Ti8N5 in P-4m2 by r²SCAN -> magnetic moment per formula unit 0.00 μB